Calculated properties

r2SCAN+rVV10 gives Tl3Sc3USe8 (R-3m, rhombohedral) an EFG V_zz (Tl) of -7.24 ×10²¹ V/m², an EFG asymmetry parameter η at the Tl site of 0.03, an EFG V_zz (Sc) of -0.34 ×10²¹ V/m², an EFG asymmetry parameter η at the Sc site of 0.75, a magnitude of the Sc quadrupole coupling constant of 1.80 MHz and a maximum scandium nuclear quadrupole resonance (NQR) frequency of 0.362 MHz.
DFT-r2SCAN gives Ca2Ir2Ge (C2/c, monoclinic) an EFG V_zz (Ca) of 4.59 ×10²¹ V/m², an EFG asymmetry parameter η at the Ca site of 0.73, a magnitude of the Ca quadrupole coupling constant of 4.53 MHz, a maximum calcium nuclear quadrupole resonance (NQR) frequency of 0.915 MHz, an EFG V_zz (Ge) of -11.9 ×10²¹ V/m² and an EFG asymmetry parameter η at the Ge site of 0.39.
DFT-r2SCAN predicts that G-phase Mn6Ni16Si7 has an EFG V_zz (Mn) of 3.23 ×10²¹ V/m², an EFG asymmetry parameter η at the Mn site of 0.00, a magnitude of the Mn quadrupole coupling constant of 25.8 MHz and a maximum manganese nuclear quadrupole resonance (NQR) frequency of 7.74 MHz.
DFT-r2SCAN predicts that FrEuO2 (P6_3/mmc, hexagonal) has an EFG V_zz (Fr) of -51.5 ×10²¹ V/m², an EFG asymmetry parameter η at the Fr site of 0.00, an EFG V_zz (O) of 1.30 ×10²¹ V/m², an EFG asymmetry parameter η at the O site of 0.00, a magnitude of the O quadrupole coupling constant of 0.806 MHz and a maximum oxygen nuclear quadrupole resonance (NQR) frequency of 0.242 MHz.
DFT-r2SCAN gives Zr5Sn3Se (P6_3/mcm, hexagonal) an EFG V_zz (Sn) of 12.1 ×10²¹ V/m², an EFG asymmetry parameter η at the Sn site of 0.52, an EFG V_zz (Se) of -6.85 ×10²¹ V/m² and an EFG asymmetry parameter η at the Se site of 0.00.
DFT-r2SCAN predicts that Rh2Ga9 (P2_1/c, monoclinic) has an EFG V_zz (Rh) of -1.42 ×10²¹ V/m² and an EFG asymmetry parameter η at the Rh site of 0.85.
DFT-r2SCAN predicts that SrAuAl (P6_3/mmc, hexagonal) has an EFG V_zz (Sr) of -2.95 ×10²¹ V/m², an EFG asymmetry parameter η at the Sr site of 0.00, a magnitude of the Sr quadrupole coupling constant of 21.8 MHz, a maximum strontium nuclear quadrupole resonance (NQR) frequency of 3.63 MHz, an EFG V_zz (Al) of 3.65 ×10²¹ V/m² and an EFG asymmetry parameter η at the Al site of 0.00.
r2SCAN+U gives Ti3TaO8 (P2, monoclinic) an EFG V_zz (Ta) of 16.9 ×10²¹ V/m², an EFG asymmetry parameter η at the Ta site of 0.73, a magnitude of the Ta quadrupole coupling constant of 1299 MHz and a maximum tantalum nuclear quadrupole resonance (NQR) frequency of 262 MHz.
DFT-r2SCAN gives Ba2GeSi3 (Fmmm, orthorhombic) an EFG V_zz (Ge) of -12.0 ×10²¹ V/m², an EFG asymmetry parameter η at the Ge site of 0.39, a magnitude of the Ge quadrupole coupling constant of 56.7 MHz and a maximum germanium nuclear quadrupole resonance (NQR) frequency of 9.32 MHz.
r2SCAN+U predicts that NaAg2PuCl6 (R-3, rhombohedral) has an EFG V_zz (Na) of 0.032 ×10²¹ V/m², an EFG asymmetry parameter η at the Na site of 0.39, a magnitude of the Na quadrupole coupling constant of 0.080 MHz, a maximum sodium nuclear quadrupole resonance (NQR) frequency of 0.041 MHz, an EFG V_zz (Ag) of 2.75 ×10²¹ V/m² and an EFG asymmetry parameter η at the Ag site of 0.06.
DFT-r2SCAN gives RhPt5Zn6 (P2/m, monoclinic) an EFG V_zz (Rh) of 6.58 ×10²¹ V/m² and an EFG asymmetry parameter η at the Rh site of 0.14.
DFT-r2SCAN predicts that La2Ag15In2 (R-3m) has an EFG V_zz (In) of -10.6 ×10²¹ V/m², an EFG asymmetry parameter η at the In site of 0.00, a magnitude of the In quadrupole coupling constant of 198 MHz and a maximum indium nuclear quadrupole resonance (NQR) frequency of 33.1 MHz.
DFT-r2SCAN predicts that ZnIn6Sn (C2/m, monoclinic) has an EFG V_zz (Zn) of -1.04 ×10²¹ V/m², an EFG asymmetry parameter η at the Zn site of 0.07, a magnitude of the Zn quadrupole coupling constant of 3.07 MHz, a maximum zinc nuclear quadrupole resonance (NQR) frequency of 0.920 MHz, an EFG V_zz (Sn) of -6.05 ×10²¹ V/m² and an EFG asymmetry parameter η at the Sn site of 0.48.
DFT-r2SCAN gives YZrMn4Ge4 (P4/mmm, tetragonal) an EFG V_zz (Mn) of 0.57 ×10²¹ V/m², an EFG asymmetry parameter η at the Mn site of 0.01, a magnitude of the Mn quadrupole coupling constant of 4.58 MHz and a maximum manganese nuclear quadrupole resonance (NQR) frequency of 1.38 MHz.
DFT-r2SCAN gives Ba6Ca3Mg (P2_1/m, monoclinic) an EFG V_zz (Mg) of -0.33 ×10²¹ V/m², an EFG asymmetry parameter η at the Mg site of 0.07, a magnitude of the Mg quadrupole coupling constant of 1.60 MHz and a maximum magnesium nuclear quadrupole resonance (NQR) frequency of 0.479 MHz.
DFT-r2SCAN predicts that Sc3Fe7Al2 (R-3m, rhombohedral) has an EFG V_zz (Al) of -2.92 ×10²¹ V/m², an EFG asymmetry parameter η at the Al site of 0.00, a magnitude of the Al quadrupole coupling constant of 10.4 MHz and a maximum aluminum nuclear quadrupole resonance (NQR) frequency of 3.11 MHz.
r2SCAN+rVV10 predicts that C8H7BaNO5 (P-1) has an EFG V_zz (Ba) of 8.83 ×10²¹ V/m², an EFG asymmetry parameter η at the Ba site of 0.59, a magnitude of the Ba quadrupole coupling constant of 50.4 MHz, a maximum barium nuclear quadrupole resonance (NQR) frequency of 26.6 MHz, an EFG V_zz (N) of -8.08 ×10²¹ V/m² and an EFG asymmetry parameter η at the N site of 0.35.
DFT-r2SCAN gives YTiAsO (P4/nmm, tetragonal) an EFG V_zz (As) of 1.62 ×10²¹ V/m², an EFG asymmetry parameter η at the As site of 0.00, a magnitude of the As quadrupole coupling constant of 12.2 MHz, a maximum arsenic nuclear quadrupole resonance (NQR) frequency of 6.09 MHz, an EFG V_zz (O) of 0.45 ×10²¹ V/m² and an EFG asymmetry parameter η at the O site of 0.00.
DFT-r2SCAN gives Y2BeO4 (Pnma, orthorhombic) an EFG V_zz (Be) of 1.24 ×10²¹ V/m², an EFG asymmetry parameter η at the Be site of 0.08, a magnitude of the Be quadrupole coupling constant of 1.59 MHz and a maximum beryllium nuclear quadrupole resonance (NQR) frequency of 0.795 MHz.
DFT-r2SCAN gives Hf3Ta2Ge3 (P63/mcm) an EFG V_zz (Hf) of -12.3 ×10²¹ V/m², an EFG asymmetry parameter η at the Hf site of 0.22, a magnitude of the Hf quadrupole coupling constant of 1005 MHz, a maximum hafnium nuclear quadrupole resonance (NQR) frequency of 214 MHz, an EFG V_zz (Ta) of -16.3 ×10²¹ V/m² and an EFG asymmetry parameter η at the Ta site of 0.00.
DFT-r2SCAN predicts that TbMgSn (I4/mmm, tetragonal) has an EFG V_zz (Mg) of 0.46 ×10²¹ V/m², an EFG asymmetry parameter η at the Mg site of 0.38, a magnitude of the Mg quadrupole coupling constant of 2.22 MHz, a maximum magnesium nuclear quadrupole resonance (NQR) frequency of 0.649 MHz, an EFG V_zz (Sn) of 6.62 ×10²¹ V/m² and an EFG asymmetry parameter η at the Sn site of 0.00.
r2SCAN+U predicts that trirutile CoSb2O6 has an EFG V_zz (Co) of -11.4 ×10²¹ V/m², an EFG asymmetry parameter η at the Co site of 0.05, a magnitude of the Co quadrupole coupling constant of 116 MHz, a maximum cobalt nuclear quadrupole resonance (NQR) frequency of 24.8 MHz, an EFG V_zz (Sb) of -4.03 ×10²¹ V/m² and an EFG asymmetry parameter η at the Sb site of 0.42.
DFT-r2SCAN predicts that Ni6CuGa5 (Cmmm, orthorhombic) has an EFG V_zz (Cu) of 0.96 ×10²¹ V/m², an EFG asymmetry parameter η at the Cu site of 0.41, a magnitude of the Cu quadrupole coupling constant of 5.11 MHz and a maximum copper nuclear quadrupole resonance (NQR) frequency of 2.62 MHz.
r2SCAN+U gives NiFe2(PO4)2 (P2_1/c, monoclinic) an EFG V_zz (P) of 2.53 ×10²¹ V/m² and an EFG asymmetry parameter η at the P site of 0.06.
r2SCAN+U predicts that AgCoF4 (P2_1/c, monoclinic) has an EFG V_zz (Ag) of 5.23 ×10²¹ V/m², an EFG asymmetry parameter η at the Ag site of 0.96, an EFG V_zz (Co) of 14.6 ×10²¹ V/m², an EFG asymmetry parameter η at the Co site of 0.17, a magnitude of the Co quadrupole coupling constant of 148 MHz and a maximum cobalt nuclear quadrupole resonance (NQR) frequency of 31.6 MHz.
DFT-r2SCAN predicts that Cu13As2 (P-1, triclinic) has an EFG V_zz (As) of 4.69 ×10²¹ V/m², an EFG asymmetry parameter η at the As site of 0.61, a magnitude of the As quadrupole coupling constant of 35.2 MHz and a maximum arsenic nuclear quadrupole resonance (NQR) frequency of 18.7 MHz.
DFT-r2SCAN predicts that ZnAm6Si2S14 (P3) has an EFG V_zz (Zn) of 0.12 ×10²¹ V/m², an EFG asymmetry parameter η at the Zn site of 0.00, a magnitude of the Zn quadrupole coupling constant of 0.345 MHz and a maximum zinc nuclear quadrupole resonance (NQR) frequency of 0.103 MHz.
DFT-r2SCAN gives SrRhAl3 (P4/nmm, tetragonal) an EFG V_zz (Sr) of 2.37 ×10²¹ V/m², an EFG asymmetry parameter η at the Sr site of 0.00, a magnitude of the Sr quadrupole coupling constant of 17.4 MHz, a maximum strontium nuclear quadrupole resonance (NQR) frequency of 2.91 MHz, an EFG V_zz (Rh) of 0.98 ×10²¹ V/m² and an EFG asymmetry parameter η at the Rh site of 0.00.
r2SCAN+U gives Sm2Co(SO4)2(TeO3)2 (P-1, triclinic) an EFG V_zz (S) of 2.05 ×10²¹ V/m², an EFG asymmetry parameter η at the S site of 0.59, a magnitude of the S quadrupole coupling constant of 3.44 MHz and a maximum sulfur nuclear quadrupole resonance (NQR) frequency of 1.82 MHz.
DFT-r2SCAN predicts that NiRh4CuGa2 (P4/mmm, tetragonal) has an EFG V_zz (Cu) of 0.46 ×10²¹ V/m², an EFG asymmetry parameter η at the Cu site of 0.00, a magnitude of the Cu quadrupole coupling constant of 2.44 MHz and a maximum copper nuclear quadrupole resonance (NQR) frequency of 1.22 MHz.
DFT-r2SCAN predicts that Hf6CO (P-31c, trigonal) has an EFG V_zz (Hf) of -20.5 ×10²¹ V/m², an EFG asymmetry parameter η at the Hf site of 0.36, a magnitude of the Hf quadrupole coupling constant of 1666 MHz, a maximum hafnium nuclear quadrupole resonance (NQR) frequency of 352 MHz, an EFG V_zz (C) of -0.32 ×10²¹ V/m² and an EFG asymmetry parameter η at the C site of 0.00.
DFT-r2SCAN gives KB3H8 (P21/m) an EFG V_zz (K) of 1.11 ×10²¹ V/m², an EFG asymmetry parameter η at the K site of 0.32, a magnitude of the K quadrupole coupling constant of 1.62 MHz and a maximum potassium nuclear quadrupole resonance (NQR) frequency of 0.826 MHz.